DFT results

| Formula | Space group | Method | Remark | Result |
|---|---|---|---|---|
| Hg1 S8 Sb4 | C2/c | r²SCAN-L | - | unit cell volume (104 atoms) 2689 Å³; volume per atom 25.86 Å³ |
| intermetallic Pu₂Pt₂Ga | P4/mbm | GGA-PBEsol | not the ground state | volume of the unit cell (Z = 2) 204.8 Å³; volume per atom 20.48 Å³ |
| Al2 As1 In1 Sb2 | Cm | LDA | - | conventional cell volume (Z = 2) 333.8 Å³ |
| Hg4 S1 Se2 Te1 | P4̄m2 | Stillinger-Weber (force field) | - | unit cell volume 228.9 Å³; number of formula units Z 1 |
| LiTaO₃ (lithium tantalate) | P4/mbm | r²SCAN | - | unit cell volume 113.7 Å³; number of atoms in the cell 10; volume per atom 11.37 Å³ |
| intermetallic VMo₅ | Cmmm | r²SCAN | - | unit cell volume 182.6 Å³; number of formula units Z 2 |
| Cd₂Al₆Te₁₁ (cadmium aluminum telluride) | C2 | r²SCAN+rVV10 | - | volume of the conventional unit cell 1228 Å³; number of formula units Z 2 |
| Mo1 Si1 | Pm3̄m | GGA-PBE | - | unit cell volume 28.28 Å³; number of atoms in the cell 2; volume per atom 14.14 Å³ |
| FeAu8 | I4/mmm | EAM (force field) | - | unit-cell volume (Z = 2) 293.4 Å³ |
| ZrScC₄ (zirconium scandium carbide) | P6/mmm | LDA | - | unit cell volume 50.14 Å³; number of formula units Z 1; volume per atom 8.357 Å³ |
| NbB₄ (niobium boride) | P6₃/mmc | TM | - | unit-cell volume 86.44 Å³; number of formula units Z 2 |
| Au1 Cs1 S3 Si1 | C2/m | r²SCAN+rVV10 | - | unit cell volume (24 atoms) 671.3 Å³ |
| Ti2Pd2Au | Cmcm | r²SCAN | - | unit-cell volume (Z = 4) 317.8 Å³ |
| LaCoCd5 | P4/mmm | r²SCAN | doubtful: the run may have ended in a false, metastable or unconverged electronic or spin state | unit cell volume 166.1 Å³; number of formula units Z 1 |
| AgInAsCl | I212121 | SevenNet-0+D3(BJ) (machine-learned potential) | doubtful: it relaxed to a cell whose proportions differ from the given one's by over 8% | cell volume V (Z = 4) 438.9 Å³ |
| RbLa₂Mn₂O₇ (rubidium lanthanum manganese oxide) | I4/mmm | r²SCAN | - | conventional cell volume 308.4 Å³; number of atoms in the cell 24 |
| GaScN₂ (gallium scandium nitride) | P3m1 | revPBE | - | conventional cell volume 53.67 Å³; number of formula units Z 1 |
| PbIn2Zr2S4 | P-3m1 | GGA-PBEsol | - | volume of the unit cell 214.8 Å³; number of atoms in the cell 9; volume per atom 23.87 Å³ |
| Cl1 Ge1 N1 | P3m1 | rev-vdW-DF2 | - | conventional cell volume 49.65 Å³; number of atoms in the cell 3 |
| MoSi2-type Au2Al | I4/mmm | GGA-PBEsol | - | conventional cell volume (6 atoms) 96.85 Å³ |
| Be1 Cd1 O6 Si2 | C222 | r²SCAN | - | volume of the unit cell (Z = 2) 254.8 Å³ |
| Ti2NbCu | Fm-3m | SevenNet-0 (machine-learned potential) | - | volume of the conventional unit cell 254.9 Å³; number of formula units Z 4 |
| Fe2PtNi | I4/mmm | GGA-PBEsol | - | cell volume V (Z = 2) 97.08 Å³ |
| Ag2 Ge1 S3 | Imm2 | r²SCAN | - | unit cell volume 266.9 Å³; number of atoms in the cell 12; volume per atom 22.25 Å³ |
| Ca₂Ta₂O₇ (calcium pyrotantalate) | P2₁ | r²SCAN | - | volume of the conventional unit cell 561.9 Å³; number of atoms in the cell 44; volume per atom 12.77 Å³ |
| HoCoFeCl₇ (holmium cobalt iron chloride) | P6₃mc | r²SCAN+U+rVV10 | - | unit cell volume 552.8 Å³; number of formula units Z 2 |
| KPt₂Cu₂Sb₂ (potassium platinum copper antimonide) | R3̄m | r²SCAN | - | volume of the unit cell (hexagonal axes) 454.2 Å³; number of formula units Z 3; volume per atom 21.63 Å³ |
| AuHg₂InS₄ (gold mercury indium sulfide) | Pmn2₁ | MACE-MPA-0+D3(BJ) (machine-learned potential) | - | unit cell volume (Z = 2) 398.4 Å³ |
| Li₂HfCl₆ (lithium hafnium chloride) | P3̄1m | HSE06+D3 | - | conventional cell volume 208.1 Å³; number of atoms in the cell 9; volume per atom 23.12 Å³ |
| Ca4FeMnNiC5 | Cm | PET-OMat-S (machine-learned potential) | - | unit cell volume (24 atoms) 386.5 Å³; volume per atom 16.10 Å³ |
| Zr6PdC4 | Cmcm | r²SCAN | - | unit cell volume (Z = 4) 669.2 Å³; volume per atom 15.21 Å³ |
| Hf2ZrNbO8 | P-42m | SevenNet-0 (machine-learned potential) | - | volume of the conventional unit cell (12 atoms) 135.6 Å³ |